Ti2Rh2AsP (P-4m2) was studied in optB88-vdW, where its volume of the conventional unit cell equals 99.61 Å³ and its number of atoms in the cell equals 6. TlIn3Se4 (I422) was studied in r2SCAN+rVV10, where its volume of the conventional unit cell (16 atoms) equals 441.8 Å³. CaNi2In2 (I4/mmm) was studied in PBEsol, where its volume of the conventional unit cell equals 192.8 Å³, its number of formula units Z equals 2 and its volume per atom equals 19.28 Å³. Hf2ZrNbN4 (P4mm) was studied in PET-OMat-S (machine-learned potential), where its volume of the conventional unit cell equals 93.26 Å³, its number of atoms in the cell equals 8 and its volume per atom equals 11.66 Å³. Ga5Sb3Te3 (Pmm2) was studied in PET-OMat-S (machine-learned potential), where its volume of the conventional unit cell equals 349.5 Å³ and its number of atoms in the cell equals 11. Within PBE0, Pb4ZnSe3Te2 (R-3m) is found to have a volume of the conventional unit cell (hexagonal axes) of 871.2 Å³ and a number of formula units Z of 3. RbI3O8 (P-4) was studied in r2SCAN+rVV10, where its volume of the conventional unit cell equals 405.8 Å³ and its number of formula units Z equals 2. In3GaAl2Te6 (Cm) was studied in rev-vdW-DF2, where its volume of the conventional unit cell equals 799.0 Å³ and its number of atoms in the cell equals 24. C16 Zr2Ni was studied in PBE, where its volume of the conventional unit cell (12 atoms) equals 221.2 Å³ and its volume per atom equals 18.43 Å³. Within r2SCAN, Mn2Pd3Ag5Au (Cm) is found to have a volume of the conventional unit cell (22 atoms) of 357.4 Å³. Within BEEF-vdW, Sr2Ca2Mg2AsP3 (Cm) is found to have a volume of the conventional unit cell of 513.9 Å³, a number of formula units Z of 2 and a volume per atom of 25.69 Å³. Within PET-OMAD-S (machine-learned potential), RbLuS2 (R-3m) is found to have a volume of the conventional unit cell (hexagonal axes) of 305.1 Å³ and a number of atoms in the cell of 12. Within SevenNet-l3i5+D3(BJ) (machine-learned potential), Ge2SnSi3N8 (Pm) is found to have a volume of the conventional unit cell of 167.0 Å³ and a number of atoms in the cell of 14. K2LiCrH6 (P-3m1) was studied in r2SCAN, where its volume of the conventional unit cell (10 atoms) equals 139.6 Å³. Na3Ba2SrAsSb2 (Amm2) was studied in PET-MAD-S 1.6 (machine-learned potential), where its volume of the conventional unit cell (18 atoms) equals 587.9 Å³. Within SevenNet-l3i5 (machine-learned potential), FeCoPt5 (R3m) is found to have a volume of the conventional unit cell (hexagonal axes) of 303.2 Å³, a number of atoms in the cell of 21 and a volume per atom of 14.44 Å³. Pb3CdS3Se (R3m) was studied in r2SCAN, where its volume of the conventional unit cell (hexagonal axes) equals 614.5 Å³ and its number of atoms in the cell equals 24. Within HSE06, La6BiSbO6 (Cm) is found to have a volume of the conventional unit cell (28 atoms) of 620.7 Å³. Ta3Ti (Fm-3m) was studied in r2SCAN, where its volume of the conventional unit cell equals 284.2 Å³, its number of formula units Z equals 4 and its volume per atom equals 17.76 Å³. Al3GaP2As2 (Amm2) was studied in r2SCAN+D3(BJ), where its volume of the conventional unit cell equals 341.6 Å³ and its number of formula units Z equals 2. Within PBEsol, YLuF6 (P2/m) is found to have a volume of the conventional unit cell of 112.3 Å³ and a number of formula units Z of 1. Within r2SCAN, YTi2Nb (P4/mmm) is found to have a volume of the conventional unit cell (Z = 1) of 84.56 Å³. Within r2SCAN, Zr3BN5 (P2_1/m) is found to have a volume of the conventional unit cell (Z = 2) of 212.2 Å³. Hg2PI2 (P-1) was studied in HSE06+D3(BJ), where its volume of the conventional unit cell equals 309.8 Å³ and its number of formula units Z equals 2. Within r2SCAN, Ir2Ni4Ga2C (P4/mmm) is found to have a volume of the conventional unit cell (Z = 1) of 106.5 Å³. Li4MgZnCd2As4 (I-42m) was studied in r2SCAN, where its volume of the conventional unit cell equals 468.3 Å³ and its number of formula units Z equals 2. In2GaAs3 (Imm2) was studied in PET-MAD-S 1.6+D3(BJ) (machine-learned potential), where its volume of the conventional unit cell equals 312.7 Å³ and its number of formula units Z equals 2. Within r2SCAN, TaNbC2 (C2/m) is found to have a volume of the conventional unit cell of 179.2 Å³ and a number of atoms in the cell of 16. EuPt2H6 (P4/mmm) was studied in r2SCAN, where its volume of the conventional unit cell (Z = 1) equals 95.13 Å³. Within revPBE+D3, PtCu3 (Pm-3m) is found to have a volume of the conventional unit cell of 48.36 Å³ and a number of atoms in the cell of 4. Ba3Er2Cu2PtO10 (C2/m) was studied in r2SCAN+U, where its volume of the conventional unit cell equals 510.8 Å³ and its number of atoms in the cell equals 36. Within SevenNet-l3i5 (machine-learned potential), lonsdaleite (C) is found to have a volume of the conventional unit cell of 22.87 Å³ and a number of atoms in the cell of 4.